AgIO3 [Pbca] by HSE06 -> computed band gap 3.83 eV; vs expt.: AgIO3 (Pca21): band gap 3.4 eV (approximate value)
NaAgF5 [C2/c] by r2SCAN -> Bader partial charge averaged over Na sites 0.93 e, Bader partial charge averaged over Ag sites 1.84 e, Bader partial charge averaged over F sites -0.55 e
Sc5ZnSn3 [P63/mcm] by r2SCAN -> Zn-site V_zz -3.92 ×10²¹ V/m², EFG asymmetry parameter η at the Zn site 0.00, magnitude of the Zn quadrupole coupling constant 11.6 MHz, highest Zn NQR frequency 3.47 MHz, Sn-site V_zz 9.53 ×10²¹ V/m², EFG asymmetry parameter η at the Sn site 0.47
trinickel boride (Ni3B) [Pnma], neutral B vacancy, under boron-rich conditions by r2SCAN -> defect formation energy (no ionic relaxation) 2.07 eV, Δμ_tot 0.0 μ_B
Ti3SnO8 [C222] by RS-DDH -> computed band gap 4.04 eV
In3Se4 [R-3m], spin-orbit: if heavy by r2SCAN -> r2SCAN resistivity of a square wire of width 8 nm at 300 K, including any spin-orbit correction 93.4 μΩ·cm
tetragonal TiRh by r2SCAN+D4 -> speed of sound for longitudinal waves 5.73 km/s, transverse sound velocity v_t 2.50 km/s, T_D 344 K; vs expt.: TiRh (phase not stated): Debye temperature 383 K (calorimetric)
Tl6MnI8 [P-31m] by r2SCAN+U+rVV10 -> manganese site moment 4.64 μ_B
MnPd6As [P4/mmm] by r2SCAN -> unscreened plasma energy of the conduction electrons 3.95 eV, smallest principal value of unscreened ħω_p 3.77 eV, −Re(ε)/Im(ε) at a wavelength of 633 nm 0.05, fraction of incident sunlight absorbed by an opaque specimen 36 %, visible light transmittance of a 10 nm film 15 %, hyperbolic bandwidth 0.00 eV
CdH2F4 [Fddd] by vdW-DF2 -> bulk modulus 65 GPa
BaCuSi2 [Pmmn] by r2SCAN -> ε′(633 nm) 12, imaginary part of the dielectric function at 633 nm 12
skutterudite Rh2Ge3Se3, (10-11) face, terminated by half a plane of Ge2Se2 over GeSe2, Ge, 4 Rh, Ge, GeSe2, Ge2Se2 and GeSe2 by r2SCAN -> outward relaxation of surface Se atoms relative to the slab center -0.03 Å, outward relaxation of surface Ge atoms relative to the slab center -0.06 Å